Calculated properties

cubic dipalladium silicide [No. 225] | HSE06 (remark: doubtful: it includes the strain energy of another functional's geometry) | energy relative to the P-62m structure: 129.6 meV/atom